First-principles data

K4PaO5 (P-1) / r2SCAN / magnetic moment: 0.10 μ_B/atom
Rh3NiZn4 (P4/mmm), Mn substituting for Ni, 1 in 4 / r2SCAN / near-Fermi-level density of states (DOS, window half-width ≈ 0.4 eV): 0.515 states/eV per atom / near-EF spin polarization: -6.66 % / M_tot per cell: 4.383 μB / max. atomic spin moment ms: 3.995 μB
cubic TiRhCuAl (F4̄3m, No. 216) / r2SCAN / nearest-neighbour bond length d(Rh–Al): 2.62 Å / nearest-neighbour bond length d(Ti–Cu): 2.62 Å / nearest-neighbour bond length d(Ti–Rh): 2.62 Å
Ba3Ga4 (Immm) / r2SCAN+rVV10 / shear modulus μ: 14 GPa / Young modulus: 35 GPa
monoclinic TaNiPt (C2/m, No. 12), under biaxial strain of +3% in the (001) plane, other dimensions fixed / optPBE-vdW / near-Fermi-level density of states (DOS, window half-width ≈ 0.4 eV): 0.515 states/eV per atom
monoclinic KTlWS₄ (P2₁/m, No. 11) / r2SCAN+rVV10 / Vzz at the K nucleus: -1.44 ×10²¹ V/m² / quadrupole asymmetry parameter for potassium: 0.59 / magnitude of the K quadrupole coupling constant: 2.10 MHz / highest ν_NQR(K): 1.11 MHz / Vzz at the Tl nucleus: 0.87 ×10²¹ V/m² / quadrupole asymmetry parameter for thallium: 0.87
R3̄m RbHoO₂(0001) on top of Pmmm KAuO₂(011) / r2SCAN+rVV10 / work of interfacial separation: 0.28 J/m2 / smallest cross-interface atomic separation: 3.16 Å / interfacial dipole energy: -2.20 eV
hexagonal BaGaAsO (P6₃mc, No. 186) / HSE06 + SOC / thermoelectric power of the undoped crystal parallel to the a axis at 900 K: -651 μV K⁻¹
orthorhombic NbSnSb (Fmmm, No. 69) / r2SCAN / E_f: -0.20 eV/atom
tetragonal Pd₄Se (P4̄2₁c, No. 114), at 300 kelvin / r2SCAN / 3rd-order/2nd-order force ratio in percent for thermal displacements with classical statistics: 25 / percent 4-phonon contribution to τ⁻¹ of heat-carrying phonons: 10 / coherence contribution to lattice thermal conductivity in percent: 20
monoclinic NH₄Eu(SO₄)₂ (P2₁/c, No. 14) / r2SCAN+rVV10 / density: 3.66 g cm⁻³
monoclinic ZnSiAsP (Cc, No. 9), aluminum substituting for zinc, under the most favorable growth conditions for the defect / r2SCAN with HSE06 band edges / ΔEf(q = +1) with the Fermi energy at the VBM: -0.56 eV / ΔEf(q = 0) with the Fermi energy at the VBM: 1.22 eV / ΔEf(q = -1) with the Fermi energy at the VBM: 3.46 eV